Calculated properties

Q: What does DFT (r2SCAN) give for BaNi$_2$S$_4$ (P2$_1$/m, No. 11) (T = 600 K)?
A: The median speed (heat carriers along the worst direction) is 1.8 km/s and the median lifetime (heat carriers along the worst direction) is 12 ps.

Task: estimate the r²SCAN+rVV10 result for monoclinic GaTe (C2/m) (at 600 K).
Answer: median speed (heat carriers along the best direction) 1.4 km/s and median lifetime (heat carriers along the best direction) 15 ps

Q: What does DFT (r2SCAN) give for Na2UTe2O10 (C2/m) (at 300 K)?
A: The median speed (heat carriers along the worst direction) is 1.5 km/s and the median lifetime (heat carriers along the worst direction) is 6.1 ps.

Task: estimate the DFT (r2SCAN) result for K$_2$Pd(SO$_4$)$_2$ (P-1, No. 2) (T = 300 K).
Answer: median speed (heat carriers along the best direction) 2.1 km/s

Task: estimate the r²SCAN+rVV10 result for LiHgPO₄ (P4̄2₁m) (at 300 K).
Answer: median speed (heat carriers along the worst direction) 1.4 km/s and median lifetime (heat carriers along the worst direction) 44 ps

Task: estimate the DFT (r2SCAN) result for Pt$_2$AlCrO$_8$ (Immm, No. 71) (T = 300 K).
Answer: median speed (heat carriers along the best direction) 3.4 km/s and median lifetime (heat carriers along the best direction) 24 ps

Task: estimate the DFT (r2SCAN) result for Li₂Ba₂US₅ (C2/m) (at 600 K).
Answer: median speed (heat carriers along the worst direction) 1.2 km/s and median lifetime (heat carriers along the worst direction) 8.9 ps

Q: What does DFT (r2SCAN) give for SrMnRhO$_6$ (P312, No. 149) (T = 600 K)?
A: The median speed (heat carriers along the worst direction) is 1.9 km/s and the median lifetime (heat carriers along the worst direction) is 4.6 ps.

Q: What does DFT (r2SCAN) give for monoclinic PdSe$_2$ (T = 600 K)?
A: The median speed (heat carriers along the worst direction) is 1.2 km/s and the median lifetime (heat carriers along the worst direction) is 10 ps.

Q: What does r²SCAN+rVV10 give for CaI$_2$ (P-3m1, No. 164) (T = 300 K)?
A: The median speed (heat carriers along the worst direction) is 0.82 km/s and the median lifetime (heat carriers along the worst direction) is 19 ps.

Task: estimate the DFT (r2SCAN) result for Sc$_2$(HPO$_3$)$_3$ (P6$_3$/m, No. 176) (T = 300 K).
Answer: median speed (heat carriers along the best direction) 2.5 km/s

Task: estimate the DFT (r2SCAN) result for BaO$_3$ (Aea2, No. 41) (T = 300 K).
Answer: median speed (heat carriers) 2.0 km/s

Task: estimate the r²SCAN+rVV10 result for Sr$_2$GaAlSe$_5$ (Cmc2$_1$, No. 36) (T = 300 K).
Answer: median speed (heat carriers along the best direction) 1.4 km/s and median lifetime (heat carriers along the best direction) 3.1 ps

Task: estimate the r²SCAN+rVV10 result for SrAl2Te4 (I422) (at 600 K).
Answer: median speed (heat carriers along the best direction) 1.5 km/s and median lifetime (heat carriers along the best direction) 3.8 ps

Q: What does r²SCAN+rVV10 give for Ge2SiAs3 (C2/m) (at 300 K)?
A: The median speed (heat carriers along the worst direction) is 0.81 km/s and the median lifetime (heat carriers along the worst direction) is 71 ps.

Task: estimate the r²SCAN+rVV10 result for KMnAs (P4/nmm) (at 300 K).
Answer: median speed (heat carriers along the best direction) 1.7 km/s and median lifetime (heat carriers along the best direction) 9.9 ps